Ca₂MgAsP (Cmc2₁) | DFT (r2SCAN) | mean longitudinal polar phonon: 34 meV
SrCa₄P₈ (strontium calcium phosphide) (C2/m) | DFT (r2SCAN) | mean longitudinal polar phonon: 34 meV
ZnBeGe₂N₄ (I4̄) | DFT (r2SCAN) | mean longitudinal polar phonon: 96 meV
Ba₂MoO₅ (barium molybdenum oxide) (Pna2₁) | DFT (r2SCAN) | mean longitudinal polar phonon: 53 meV